At the HSE level, the (210) surface of rock-salt CsF (Fm-3m) (ending in half a plane of CsF over CsF, from the bulk band edges) shows an E_vac − E_CBM of -0.54 eV.